{"compound": "ZnSc6S5", "space_group": "C2/m", "method": "DFT (r2SCAN)", "elastic constant (C44) [GPa]": 78.3, "elastic constant (C55) [GPa]": 77.2, "elastic constant (C66) [GPa]": 61.5, "elastic constant (C15) [GPa]": -21.3, "elastic constant (C25) [GPa]": 22.2, "elastic constant (C35) [GPa]": 0.2}
{"compound": "Ba2Mg2MnF10", "space_group": "C2/m", "method": "r²SCAN+U", "elastic constant (C44) [GPa]": 33.8, "elastic constant (C55) [GPa]": 17.8, "elastic constant (C66) [GPa]": 38.2, "elastic constant (C15) [GPa]": -4.1, "elastic constant (C25) [GPa]": 2.6, "elastic constant (C35) [GPa]": 9.4}
{"compound": "zircon-type lutetium orthoarsenate", "method": "DFT (r2SCAN)", "elastic constant (C11) [GPa]": 271, "elastic constant (C12) [GPa]": 45.2, "elastic constant (C13) [GPa]": 102, "elastic constant (C33) [GPa]": 350, "elastic constant (C44) [GPa]": 74.0, "elastic constant (C66) [GPa]": 25.1}
{"compound": "Bi2FeCrO6 (bismuth iron chromium oxide)", "space_group": "R3", "method": "r²SCAN+U", "elastic constant (C11) [GPa]": 248, "elastic constant (C12) [GPa]": 130, "elastic constant (C13) [GPa]": 63.0, "elastic constant (C33) [GPa]": 167, "elastic constant (C44) [GPa]": 55.5, "elastic constant (C14) [GPa]": 16.2}
{"compound": "MnInSn2S5", "space_group": "P21", "method": "r²SCAN+rVV10", "elastic constant (C44) [GPa]": 21.1, "elastic constant (C55) [GPa]": 3.1, "elastic constant (C66) [GPa]": 9.6, "elastic constant (C15) [GPa]": -0.2, "elastic constant (C25) [GPa]": -2.3, "elastic constant (C35) [GPa]": 6.5}
{"compound": "BaNiCo2F8", "space_group": "P-1", "method": "r²SCAN+U", "elastic constant (C11) [GPa]": 79.3, "elastic constant (C12) [GPa]": 46.5, "elastic constant (C13) [GPa]": 49.5, "elastic constant (C22) [GPa]": 92.7, "elastic constant (C23) [GPa]": 48.2, "elastic constant (C33) [GPa]": 91.6}
{"compound": "NbNi3Al2", "space_group": "P4/mmm", "method": "DFT (r2SCAN)", "elastic constant (C11) [GPa]": 244, "elastic constant (C12) [GPa]": 160, "elastic constant (C13) [GPa]": 156, "elastic constant (C33) [GPa]": 260, "elastic constant (C44) [GPa]": 129, "elastic constant (C66) [GPa]": 103}
{"compound": "AgCu3F6", "space_group": "C2/m", "method": "DFT (r2SCAN)", "elastic constant (C11) [GPa]": 140, "elastic constant (C12) [GPa]": 97.9, "elastic constant (C13) [GPa]": 72.7, "elastic constant (C22) [GPa]": 174, "elastic constant (C23) [GPa]": 55.6, "elastic constant (C33) [GPa]": 63.7}
{"compound": "Mn5Sn7", "space_group": "I4mm", "method": "DFT (r2SCAN)", "elastic constant (C11) [GPa]": 104, "elastic constant (C12) [GPa]": 33.3, "elastic constant (C13) [GPa]": 28.7, "elastic constant (C33) [GPa]": 97.8, "elastic constant (C44) [GPa]": 25.3, "elastic constant (C66) [GPa]": 40.4}
{"compound": "FeIrCuZn", "space_group": "I-4m2", "method": "DFT (r2SCAN)", "remark": "elastically unstable", "elastic constant (C11) [GPa]": 314, "elastic constant (C12) [GPa]": 80.5, "elastic constant (C13) [GPa]": 172, "elastic constant (C33) [GPa]": 241, "elastic constant (C44) [GPa]": 108, "elastic constant (C66) [GPa]": -7.4}
{"compound": "MgZnTi2O6", "space_group": "R3", "method": "DFT (r2SCAN)", "elastic constant (C11) [GPa]": 345, "elastic constant (C12) [GPa]": 160, "elastic constant (C13) [GPa]": 102, "elastic constant (C33) [GPa]": 277, "elastic constant (C44) [GPa]": 64.4, "elastic constant (C14) [GPa]": 18.0}
{"compound": "LaGa2Al", "space_group": "C2/m", "method": "DFT (r2SCAN)", "elastic constant (C46) [GPa]": -3.4}
{"compound": "Ba4Zn3", "space_group": "R-3m", "method": "DFT (r2SCAN)", "elastic constant (C11) [GPa]": 32.1, "elastic constant (C12) [GPa]": 11.7, "elastic constant (C13) [GPa]": 10.0, "elastic constant (C33) [GPa]": 30.0, "elastic constant (C44) [GPa]": 10.9, "elastic constant (C14) [GPa]": 1.5}
{"compound": "GdZn2", "space_group": "Imma", "method": "DFT (r2SCAN)", "elastic constant (C11) [GPa]": 136, "elastic constant (C12) [GPa]": 40.2, "elastic constant (C13) [GPa]": 54.3, "elastic constant (C22) [GPa]": 93.9, "elastic constant (C23) [GPa]": 50.0, "elastic constant (C33) [GPa]": 80.0}
{"compound": "ordered Mg0.5Cd0.5S", "space_group": "C2/m", "method": "DFT (r2SCAN)", "elastic constant (C11) [GPa]": 142, "elastic constant (C12) [GPa]": 48.5, "elastic constant (C13) [GPa]": 51.2, "elastic constant (C22) [GPa]": 142, "elastic constant (C23) [GPa]": 50.5, "elastic constant (C33) [GPa]": 140}
{"compound": "FeCo6Pt", "space_group": "C2/m", "method": "DFT (r2SCAN)", "elastic constant (C44) [GPa]": 129, "elastic constant (C55) [GPa]": 62.0, "elastic constant (C66) [GPa]": 126, "elastic constant (C15) [GPa]": -42.5, "elastic constant (C25) [GPa]": 1.6, "elastic constant (C35) [GPa]": 31.4}
{"compound": "Cu3PS4 (copper(I) tetrathiophosphate)", "space_group": "Pmn2_1", "method": "DFT (r2SCAN)", "elastic constant (C11) [GPa]": 134, "elastic constant (C12) [GPa]": 66.4, "elastic constant (C13) [GPa]": 49.7, "elastic constant (C22) [GPa]": 138, "elastic constant (C23) [GPa]": 53.7, "elastic constant (C33) [GPa]": 181}
{"compound": "Pd2PtZn3", "space_group": "P4/mmm", "method": "DFT (r2SCAN)", "elastic constant (C11) [GPa]": 278, "elastic constant (C12) [GPa]": 101, "elastic constant (C13) [GPa]": 147, "elastic constant (C33) [GPa]": 206, "elastic constant (C44) [GPa]": 87.6, "elastic constant (C66) [GPa]": 60.3}
{"compound": "Rb3Au3Cl8", "space_group": "C2/c", "method": "r²SCAN+rVV10", "elastic constant (C46) [GPa]": -3.9}
{"compound": "C20H14MnO10", "space_group": "P-1", "method": "r²SCAN+rVV10", "elastic constant (C11) [GPa]": 39.1, "elastic constant (C12) [GPa]": 14.0, "elastic constant (C13) [GPa]": 17.9, "elastic constant (C22) [GPa]": 31.3, "elastic constant (C23) [GPa]": 6.5, "elastic constant (C33) [GPa]": 72.5}
{"compound": "Bi4Nb2O11", "space_group": "P-1", "method": "DFT (r2SCAN)", "elastic constant (C45) [GPa]": 1.3, "elastic constant (C46) [GPa]": -4.0, "elastic constant (C56) [GPa]": -0.2}
{"compound": "LaMoN3", "space_group": "C2/c", "method": "DFT (r2SCAN)", "elastic constant (C46) [GPa]": 2.2}
{"compound": "UO2(IO3)2 (uranyl(VI) iodate)", "space_group": "P2_1/c", "method": "DFT (r2SCAN)", "elastic constant (C11) [GPa]": 97.1, "elastic constant (C12) [GPa]": 7.3, "elastic constant (C13) [GPa]": 4.2, "elastic constant (C22) [GPa]": 62.4, "elastic constant (C23) [GPa]": 27.2, "elastic constant (C33) [GPa]": 30.6}
{"compound": "Er6NiI10", "space_group": "P-1", "method": "r²SCAN+rVV10", "elastic constant (C24) [GPa]": -2.0, "elastic constant (C25) [GPa]": -1.2, "elastic constant (C26) [GPa]": -4.2, "elastic constant (C34) [GPa]": -5.1, "elastic constant (C35) [GPa]": -2.8, "elastic constant (C36) [GPa]": -0.4}
{"compound": "AgInGeO4", "space_group": "I-4", "method": "DFT (r2SCAN)", "elastic constant (C16) [GPa]": 3.7}
{"compound": "ScMnSi", "space_group": "P4/nmm", "method": "DFT (r2SCAN)", "elastic constant (C11) [GPa]": 162, "elastic constant (C12) [GPa]": 52.8, "elastic constant (C13) [GPa]": 56.8, "elastic constant (C33) [GPa]": 199, "elastic constant (C44) [GPa]": 64.6, "elastic constant (C66) [GPa]": 89.1}
{"compound": "Mn2Co2GeSi", "space_group": "Pmc21", "method": "DFT (r2SCAN)", "elastic constant (C44) [GPa]": 82.9, "elastic constant (C55) [GPa]": 90.3, "elastic constant (C66) [GPa]": 97.1}
{"compound": "Li3VO4·8H2O", "space_group": "P1", "method": "r²SCAN+rVV10", "elastic constant (C45) [GPa]": 0.4, "elastic constant (C46) [GPa]": 0.2, "elastic constant (C56) [GPa]": 0.2}
{"compound": "CaAu2In2", "space_group": "P2_1/m", "method": "DFT (r2SCAN)", "elastic constant (C44) [GPa]": 23.1, "elastic constant (C55) [GPa]": 14.3, "elastic constant (C66) [GPa]": 23.9, "elastic constant (C15) [GPa]": 1.4, "elastic constant (C25) [GPa]": 0.5, "elastic constant (C35) [GPa]": -4.4}
{"compound": "Hf3CS3", "space_group": "P2_1/m", "method": "DFT (r2SCAN)", "elastic constant (C11) [GPa]": 182, "elastic constant (C12) [GPa]": 62.5, "elastic constant (C13) [GPa]": 31.5, "elastic constant (C22) [GPa]": 251, "elastic constant (C23) [GPa]": 30.3, "elastic constant (C33) [GPa]": 212}
{"compound": "CuCoTeO6", "space_group": "Pc", "method": "r²SCAN+U and HSE06", "elastic constant (C46) [GPa]": -0.9}
{"compound": "W3FeB3", "space_group": "Cmcm", "method": "DFT (r2SCAN)", "elastic constant (C11) [GPa]": 552, "elastic constant (C12) [GPa]": 245, "elastic constant (C13) [GPa]": 204, "elastic constant (C22) [GPa]": 546, "elastic constant (C23) [GPa]": 240, "elastic constant (C33) [GPa]": 561}